Calculated properties

With HSE06, we obtain for Na2MgTiSe4 (space group I-4) (under 1 GPa) a wavenumber of the lowest-lying optical phonon at the Brillouin zone centre (negative if imaginary) of 48.75 1/cm.
With r2SCAN, we obtain for ScRuIrAl (space group F-43m) a reflectance dip wavelength of 450 nm and a minimum reflectance of the dip of 31 %.
With PET-OMat-S (machine-learned potential), we obtain for Al5P4As (space group I-4) (under 1.5 GPa) a mean atomic volume of 21.0 Å3/atom.
With r2SCAN+rVV10, we obtain for TaP (space group I41md) (uniaxial strain ε = +1% along [001]) a mean atomic volume of 15.7 Å3/atom.
With r2SCAN, we obtain for Ba2UO5 (space group C2/c) an energy separation between the two highest valence bands of 0.00 eV.
Calculations on an ultrathin sheet of W2Mo3Se10 (space group Cm) (1L) with r2SCAN+D3(BJ) yield a cleavage energy E_cl of 0.45 J m-2.
Calculations on SrMgRhZn2 (space group P4/mmm) with r2SCAN yield a density of states at the Fermi level of 0.40 per eV per atom.
With r2SCAN, we obtain for Sb substituting for As (site 3 of 4) in In2Ga2Al3As7 (space group Cm) (1 in 14) a substitution energy E_sub of 0.83 eV.
With r2SCAN, we obtain for V5Mo2 (space group C2/m) a worst-axis ρ_0λ of 8.10 ×10⁻¹⁶ Ω m².
Calculations on Cs2Li2SiO4 (space group P-1) with r2SCAN yield a ΔE_f of -2.37 eV atom⁻¹.
Calculations on holes in Ag2Bi2O2SeS (space group P4mm) with HSE06 with spin–orbit coupling yield a thermopower S with 1e+18 carriers/cm³ at 300 K of 523 μV/K, a thermopower S with 1e+19 carriers/cm³ at 300 K of 328 μV/K, a thermopower S with 1e+20 carriers/cm³ at 300 K of 161 μV/K and a thermopower S with 1e+21 carriers/cm³ at 300 K of 80 μV/K.
With PBEsol+U, we obtain for Mg2VO4 (space group I41/amd) (remark: without LO-TO splitting) a maximum zone-center phonon frequency (no LO-TO splitting) of 761 1/cm.
With CAM-B3LYP, we obtain for NbBr5 (space group P-1) (on the r2SCAN+rVV10 structure) a computed band-gap energy of 5.13 eV. Experiment gives NbBr5 (phase not stated) a band gap of 2.0 eV.
With r2SCAN+rVV10, we obtain for copper(I) iodide (110) (F-43m)/cadmium tin arsenide (110) (I-42d) a work of separation of 0.84 J m-2, a minimum distance across the interface of 2.31 Å and an interface dipole energy of -0.01 eV.
With r2SCAN+U+rVV10, we obtain for TlFe2Br6 (space group C2) a Fe–Br nearest-neighbor distance of 2.32 Å and a Tl–Br nearest-neighbor distance of 3.15 Å.
Calculations on Cs2Cr2Te3 (space group P-1) with r2SCAN yield a density ρ of 4.35 g/cc, a formation energy with respect to competing phases of 58 meV per atom and an E_coh of 2.90 eV atom⁻¹.